DFT results

r²SCAN+U run on ScVO3 (Pnma) finished: lowest optical phonon frequency at Γ = 111 1/cm
r²SCAN+U run on LuCuO3 (Pnma) finished: lowest optical phonon frequency at Γ = 72 1/cm
r²SCAN+U run on LiMo2O4 (Imma) finished: lowest optical phonon frequency at Γ = 99 1/cm